{"formula": "Tl2SnPbSe3", "sg": "Cm", "xc": "PET-MAD-S 1.6 (machine-learned potential)", "unit-cell volume (Z = 2) [Å³]": 436.1}